DFT results

At the r2SCAN+U level, olivine lithium ferrophosphate shows a phonon mean free path at 50% cumulative lattice thermal conductivity at room temperature (BTE, r2SCAN+U) of 11.9 nm and a Γ$_{4ph}$/Γ$_{total}$ of heat-carrying phonons at room temperature (r2SCAN+U, BTE) of 11.2 %.